Simulation summary

compound	space group	functional	conventional cell volume (56 atoms) [Å³]
barium azide	Fddd	PBEsol+D3	922.6